- Zn$_2$Si$_2$AsP$_3$ (No. 5), substitutional carbon on the phosphorus site (CP), site 2b at 0 0.74 0.5: DD-RSH-CAM (0/-) acceptor level above the valence band 0.04 eV, (0/-) acceptor level below the conduction band 1.90 eV
- PtCoO$_2$/Si(110) Schottky junction: r2SCAN meta-GGA interfacial energy per unit area (γ$_{int}$) -5.49 J m-2
- Ca4Zn2N (I41/amd): r2SCAN meta-GGA net spin moment 0.00 μB/atom
- Ni-In compound Ni$_2$In$_9$ (No. 10): r2SCAN meta-GGA lightness in the CIE L*a*b* color space 89, colour parameter a* 0.00, CIELAB yellow-blue coordinate b* 0.00, chroma in the CIE L*a*b* colour space 0.00
- C$_{11}$H$_{12}$N$_4$S$_2$ (No. 2): r²SCAN+rVV10 energy above the ground-state hull 237 meV/atom, cohesive energy E$_c$ 4.75 eV/atom, density 1.49 g/cm³
- BiEuCa$_2$Na$_3$Sb$_2$ (No. 38): r²SCAN+rVV10 shifted to the HSE06 gap computed offset of the absorption onset above the band gap 0.03 eV, energy at which direct absorption first reaches 10 per micrometre 2.66 eV, α at 589 nm (direct transitions only) 5.4 per μm, theoretical maximum power conversion efficiency of a 0.5 μm thick solar cell from direct absorption 30.4 %
- gold aluminum sulfide AuAlS$_2$ (No. 166), hole carriers: r²SCAN + SOC thermoelectric power at 900 K and a carrier density of 1e+18 cm⁻³ 812 μV K⁻¹, thermoelectric power at 900 K and a carrier density of 1e+19 cm⁻³ 614 μV K⁻¹, thermoelectric power at 900 K and a carrier density of 1e+20 cm⁻³ 417 μV K⁻¹, thermoelectric power at 900 K and a carrier density of 1e+21 cm⁻³ 229 μV K⁻¹
- zinc-blende cadmium(II) selenide (No. 216), electron transport: PBEsol on HSE06 bands maximum phonon energy 25 meV
- potassium barium lanthanum fluoride KBaLaF$_6$ (No. 174): r2SCAN meta-GGA energy above the ground-state hull 0.0 meV/atom, cohesive energy E$_c$ 5.43 eV/atom, density 4.85 g/cm³
- Ba$_7$PtB$_6$O$_{18}$ (No. 148): r2SCAN meta-GGA mean LO phonon frequency ω$_{LO}$ 44 meV
- CoCaSi$_2$O$_6$ pyroxene, transition: Néel: r²SCAN+U fit to orders, Monte Carlo Néel temperature T$_N$ from a fit to the energies of magnetic orderings 16 K
- lanthanum rhodium telluride La$_2$RhTe (No. 166): r²SCAN+rVV10 real part ε$_1$ of the complex permittivity for 633 nm light 11, imaginary permittivity ε″ at 633 nm 6.8
- Cd4SnSTe4 (R-3m): HSE06 hybrid DFT (remark: doubtful: it includes the strain energy of another functional's geometry) ΔE$_f$ -0.38 eV/atom
- Sr-Mg-Bi compound SrMg$_2$Bi$_2$ (No. 139), +1% biaxial strain in the (001) plane: PBEsol+D3 wavenumber of the lowest-lying optical phonon at the Brillouin zone centre (negative if imaginary) 57.54 1/cm
- Mg4Rh2Bi5 (P2/m): r2SCAN meta-GGA plasma energy ħω_p 5.50 eV, root-mean-square Fermi velocity 8.40 ×10⁵ m/s, ρλ 14.9 ×10⁻¹⁶ Ω m², smallest principal plasma frequency 3.31 eV, highest plasma frequency ω$_p$ in any direction 7.86 eV, figure of merit ρλ along the optimal transport axis 8.54 ×10⁻¹⁶ Ω m²
- BeCu$_2$SiTe$_4$ (No. 121), substitutional aluminum on the silicon site (AlSi): HSE06 hybrid DFT (0/-) acceptor level above the valence band 0.04 eV, (0/-) acceptor level below the conduction band 0.78 eV
- BaAgSb (P63/mmc): r²SCAN+rVV10 energy above the ground-state hull 0.0 meV/atom, cohesive energy E$_c$ 3.66 eV/atom, density 6.52 g/cm³, E$_{form}$ (SOC) -0.926 eV/atom
- Mg-Ga-Sn compound Mg$_{14}$GaSn (No. 38): HSEsol N(E) within ~0.4 eV of E$_F$ 0.330 states/eV per atom
- La-Ni-Ga compound LaNiGa (No. 12): r2SCAN meta-GGA imaginary part of the interband dielectric function at 0.5 eV 45, imaginary part of the interband dielectric function at 0.75 eV 45, imaginary part of the interband dielectric function at 1 eV 36, imaginary part of the interband dielectric function at 1.25 eV 29, imaginary part of the interband dielectric function at 1.5 eV 24, imaginary part of the interband dielectric function at 2 eV 19
- Al$_2$Sn$_2$O$_7$ on AlGaAs$_2$: dielectric-dependent PBE0 (remark: a learned potential made the glass; this method failed its lab check) computed band-gap energy of the gate insulator 4.338 eV
- Li$_2$CrCO$_7$P (No. 4): r²SCAN+U ΔE$_f$ -2.29 eV/atom
- Ga$_2$La$_6$ON (No. 225): r²SCAN+rVV10 ΔE$_f$ -1.28 eV/atom
- rubidium sodium indium bromide Rb$_2$Na$_3$InBr$_6$ (No. 12): r²SCAN + SOC valence-band spin splitting 0.00 meV, α (VB spin splitting) 0.00 eV Å, conduction-electron spin splitting 0.00 meV, k-linear conduction-band spin-splitting coefficient 0.00 eV Å
- Sc-Cr-Fe compound Sc$_2$CrFe$_3$ (No. 194): r2SCAN meta-GGA imaginary part of the interband dielectric function at 3 eV 16, imaginary part of the interband dielectric function at 5 eV 8.6